First-principles data

r2SCAN predicts that BaCaPtSi₃ (No. 69) has an energy above hull of 62 meV/atom, a cohesive energy of 4.71 eV/atom, a states at Fermi level of 0.44 per eV per atom, an unenhanced Sommerfeld coefficient of 6.24 mJ/(mol K²), a density of 5.41 g/cm³ and a formation energy with spin-orbit coupling of -0.739 eV/atom.

r2SCAN predicts that Mg8IrAg2 (Immm) has an energy above hull of 41 meV/atom, a cohesive energy of 2.60 eV/atom, a states at Fermi level of 0.30 per eV per atom, an unenhanced Sommerfeld coefficient of 7.8 mJ/(mol K²), a density of 4.77 g/cm³ and a formation energy with spin-orbit coupling of -0.181 eV/atom.

r2SCAN+rVV10 predicts that Tl₃GaCr₂Te₆ (No. 12) has an energy above hull of 59 meV/atom, a cohesive energy of 3.09 eV/atom, a states at Fermi level of 0.22 per eV per atom, an unenhanced Sommerfeld coefficient of 6.4 mJ/(mol K²), a density of 7.59 g/cm³ and a formation energy with spin-orbit coupling of -0.348 eV/atom.

r2SCAN predicts that ScPd₈Ag₂ (No. 12) has an energy above hull of 11 meV/atom, a cohesive energy of 4.22 eV/atom, a states at Fermi level of 0.68 per eV per atom, an unenhanced Sommerfeld coefficient of 17.7 mJ/(mol K²) and a density of 10.75 g/cm³.

r2SCAN predicts that V₆AuGe (No. 200) has an energy above hull of 17 meV/atom, a cohesive energy of 4.65 eV/atom, a states at Fermi level of 1.10 per eV per atom, an unenhanced Sommerfeld coefficient of 20.72 mJ/(mol K²), a density of 8.43 g/cm³ and a formation energy with spin-orbit coupling of -0.256 eV/atom.

r2SCAN predicts that SrMgNi₈Sn₄ (No. 97) has an energy above hull of 43 meV/atom, a cohesive energy of 4.06 eV/atom, a states at Fermi level of 0.52 per eV per atom, an unenhanced Sommerfeld coefficient of 17.1 mJ/(mol K²), a density of 7.75 g/cm³ and a formation energy with spin-orbit coupling of -0.221 eV/atom.

r2SCAN predicts that La₃MgSn₁₂ (No. 123) has an energy above hull of 56 meV/atom, a cohesive energy of 3.68 eV/atom, a states at Fermi level of 0.54 per eV per atom, an unenhanced Sommerfeld coefficient of 20.3 mJ/(mol K²), a density of 7.14 g/cm³ and a formation energy with spin-orbit coupling of -0.388 eV/atom.

r2SCAN predicts that LaRh₂Sb (No. 166) has an energy above hull of 51 meV/atom, a cohesive energy of 5.16 eV/atom, a states at Fermi level of 0.70 per eV per atom, an unenhanced Sommerfeld coefficient of 6.56 mJ/(mol K²), a density of 8.93 g/cm³ and a formation energy with spin-orbit coupling of -0.814 eV/atom.

r2SCAN gives Ta₂MnCo₉ (No. 123) an energy above hull of 110 meV/atom, a cohesive energy of 5.16 eV/atom, a states at Fermi level of 0.71 per eV per atom, an unenhanced Sommerfeld coefficient of 20.2 mJ/(mol K²), a density of 11.04 g/cm³ and a formation energy with spin-orbit coupling of -0.023 eV/atom.

r2SCAN+rVV10 gives Ba₄IrCuZn₂ (No. 187) an energy above hull of 19 meV/atom, a cohesive energy of 3.19 eV/atom, a states at Fermi level of 0.58 per eV per atom, an unenhanced Sommerfeld coefficient of 10.88 mJ/(mol K²), a density of 5.34 g/cm³ and a formation energy with spin-orbit coupling of -0.183 eV/atom.

r2SCAN gives Ca₂Cu₂In (No. 15) an energy above hull of 28 meV/atom, a cohesive energy of 3.16 eV/atom, a states at Fermi level of 0.60 per eV per atom, an unenhanced Sommerfeld coefficient of 7.05 mJ/(mol K²) and a density of 4.80 g/cm³.

r2SCAN predicts that Mg₆Pd₅Sb (No. 71) has an energy above hull of 66 meV/atom, a cohesive energy of 3.39 eV/atom, a states at Fermi level of 0.29 per eV per atom, an unenhanced Sommerfeld coefficient of 8.0 mJ/(mol K²), a density of 6.58 g/cm³ and a formation energy with spin-orbit coupling of -0.614 eV/atom.